DFT results

Formula	Symmetry	Method	Single-layer work function Φ [eV]	Single-layer total magnetization [μB per formula unit]	Monolayer thickness between outermost atomic centers [angstrom]	Layer strain upon isolation from the bulk [%]	Repeat distance per layer in the bulk [angstrom]	Shortest distance between atoms in adjacent layers [angstrom]
MnFeSe₄	P2/m	r2SCAN+rVV10	5.27	3.02	2.82	-1.7	5.58	3.49